Calculated properties

crystal & space group & method & result \\
\hline
LiSe8 & C2, No. 5 & HSE12s & volume of the unit cell 522.1 Å³; number of atoms in the cell 18 \\
CdZnO2 & R-3m & r2SCAN & cell volume (hexagonal axes) 271.5 Å³; number of atoms in the cell 24 \\
Pb3SiO5 & P2_1, No. 4 & HSE06 & cell volume V (18 atoms) 305.8 Å³ \\
Mg3Zn2Se2Te3 & Imm2 & PET-OMat-S (machine-learned potential) & unit cell volume 593.9 Å³; number of atoms in the cell 20 \\
Au2HgSiSSe3 & Cm, No. 8 & optPBE-vdW & unit cell volume (16 atoms) 418.4 Å³; volume per atom 26.15 Å³ \\
GdAlO3 perovskite & Pnma & r2SCAN & volume of the conventional unit cell 207.4 Å³; number of atoms in the cell 20 \\
VAu7 & Fm-3m, No. 225 & PET-OMat-S (machine-learned potential) & conventional cell volume 567.7 Å³; number of atoms in the cell 32 \\
Y3ScO6 & R-3 & r2SCAN0 & unit cell volume (hexagonal axes, Z = 6) 836.4 Å³ \\
Pa2Ru3Si & R-3m, No. 166 & PBEsol & unit-cell volume (hexagonal axes) 300.4 Å³; number of atoms in the cell 18 \\
Pr2SnGe2 & P4/mbm, No. 127 & PBEsol & cell volume V 237.4 Å³; number of atoms in the cell 10 \\
Li3YBi2Se2S4 & C2/m & r2SCAN+D4 & volume of the conventional unit cell (Z = 2) 522.5 Å³; volume per atom 21.77 Å³ \\
H2O & Cmc21 & optB86b-vdW & cell volume V (24 atoms) 238.1 Å³ \\
chalcopyrite MgSnSb2 & - & r2SCAN+rVV10 & conventional cell volume (16 atoms) 549.1 Å³ \\
strontium diiodide & Pnma, No. 62 & r2SCAN & volume of the conventional unit cell (12 atoms) 526.8 Å³ \\
Ca3NbVO8 & Cm, No. 8 & PBEsol & unit-cell volume 357.2 Å³; number of atoms in the cell 26 \\
Li2TiCl6 & P-31m & HSE06+D3 & conventional cell volume (Z = 1) 197.0 Å³ \\